Task: estimate the r2SCAN+rVV10 result for Lu₂TeI₂ (space group P3̄m1, No. 164).
Answer: unit cell volume (Z = 1) 160.5 Å³ and volume per atom 32.09 Å³

Task: estimate the GGA-PBEsol result for IrRu (space group Pmma).
Answer: unit cell volume (Z = 2) 54.78 Å³ and volume per atom 13.69 Å³

Task: estimate the HSE result for La₆P₄TeSe (space group C2/m, No. 12).
Answer: unit cell volume 686.1 Å³ and number of atoms in the cell 24

Task: estimate the r²SCAN result for Sc₃Co₃SnSi₂ (space group P6̄2m, No. 189).
Answer: unit cell volume (9 atoms) 144.3 Å³

Task: estimate the r²SCAN result for Hf₂Au (space group I4/mmm, No. 139).
Answer: unit cell volume (Z = 2) 121.7 Å³

Q: What does GGA-PBEsol give for Cs₂H₄AsP (space group Imm2, No. 44)?
A: The unit cell volume is 343.1 Å³ and the number of atoms in the cell is 16.

Q: What does HSE give for Cu₂Co₈Ni (space group C2/m, No. 12) (remark: doubtful: the cell isn't fully relaxed)?
A: The unit cell volume is 261.5 Å³ and the number of formula units Z is 2.

Q: What does r²SCAN give for Ga2N (space group I41/amd)?
A: The unit cell volume is 153.9 Å³ and the number of formula units Z is 4.

Task: estimate the HSE result for Sr₂CaRuO₆ (space group I4/m, No. 87).
Answer: unit cell volume 269.6 Å³, number of formula units Z 2 and volume per atom 13.48 Å³

Task: estimate the r2SCAN+rVV10 result for MnFe₂MgN (space group P4/mmm, No. 123).
Answer: unit cell volume 59.85 Å³ and number of formula units Z 1

Q: What does HSE give for HfZrTi2Ta4Ge4 (space group Amm2)?
A: The unit cell volume is 425.4 Å³, the number of formula units Z is 2 and the volume per atom is 17.72 Å³.

Task: estimate the rev-vdW-DF2 result for BiGe₂SbTe₅ (space group P3m1, No. 156).
Answer: unit cell volume 275.9 Å³, number of formula units Z 1 and volume per atom 30.66 Å³

Q: What does r2SCAN+rVV10 give for BiAs₃O₆ (space group P2₁2₁2₁, No. 19)?
A: The unit cell volume (40 atoms) is 622.0 Å³ and the volume per atom is 15.55 Å³.

Task: estimate the r²SCAN result for Hf₆FeSb₂ (space group P6̄2m, No. 189).
Answer: unit cell volume 185.2 Å³ and number of atoms in the cell 9

Task: estimate the r²SCAN result for SrPb₂Cd₂S₃F₄ (space group P4̄m2, No. 115).
Answer: unit cell volume 244.7 Å³ and number of formula units Z 1

Task: estimate the PET-OMat-S (machine-learned potential) result for NbAu (space group P4/mmm).
Answer: unit cell volume 35.50 Å³, number of formula units Z 1 and volume per atom 17.75 Å³

Q: What does r²SCAN give for Sc₃Ni₇B₂ (space group R3̄m, No. 166)?
A: The unit cell volume (hexagonal axes, 36 atoms) is 429.1 Å³ and the volume per atom is 11.92 Å³.

Q: What does PET-OMat-S+D3(BJ) (machine-learned potential) give for SiO2 (space group P6322)?
A: The unit cell volume (12 atoms) is 187.6 Å³.

Q: What does r²SCAN give for PdSe₂ (space group Pnnm, No. 58)?
A: The unit cell volume is 124.8 Å³ and the number of atoms in the cell is 6.

Task: estimate the r2SCAN+rVV10 result for V₃Te₄Se₂ (space group C2/m, No. 12).
Answer: unit cell volume (18 atoms) 439.9 Å³

Q: What does r²SCAN give for HfW4C5 (space group P63/mmc)?
A: The unit cell volume (Z = 2) is 214.4 Å³ and the volume per atom is 10.72 Å³.

Task: estimate the LDA result for PbSnCO (space group P3m1, No. 156).
Answer: unit cell volume 74.89 Å³ and number of formula units Z 1

Q: What does r2SCAN+rVV10 give for Hg2IBr3 (space group Pmc21)?
A: The unit cell volume is 403.3 Å³ and the number of atoms in the cell is 12.

Q: What does PET-MAD-S 1.6 (machine-learned potential) give for orthorhombic SrCuO₂?
A: The unit cell volume (16 atoms) is 228.1 Å³.

Q: What does HSEsol give for ScNi2 (space group Fd-3m)?
A: The unit cell volume is 312.8 Å³, the number of atoms in the cell is 24 and the volume per atom is 13.03 Å³.

Task: estimate the HSE result for Fe₃CoMn₂ (space group P4/mmm, No. 123) (remark: doubtful: the cell isn't fully relaxed).
Answer: unit cell volume 82.81 Å³ and number of formula units Z 1

Task: estimate the GGA-PBE result for LiCl (space group P6₃mc, No. 186).
Answer: unit cell volume 83.67 Å³ and number of atoms in the cell 4

Task: estimate the r²SCAN result for RbKAgAs (space group P2₁/m, No. 11).
Answer: unit cell volume (Z = 2) 251.0 Å³ and volume per atom 31.38 Å³

Task: estimate the r²SCAN result for AcGaH (space group Cmcm, No. 63).
Answer: unit cell volume (Z = 4) 258.8 Å³

Task: estimate the r²SCAN result for IrNiCuAg₄ (space group Cm, No. 8).
Answer: unit cell volume 209.2 Å³ and number of atoms in the cell 14

Q: What does r²SCAN give for Hf₂Ti₂CN₃ (space group P3̄m1, No. 164)?
A: The unit cell volume is 86.49 Å³, the number of atoms in the cell is 8 and the volume per atom is 10.81 Å³.

Q: What does HSE give for Zr₃Ir₂RhAl₃ (space group P6̄2m, No. 189)?
A: The unit cell volume is 153.9 Å³ and the number of formula units Z is 1.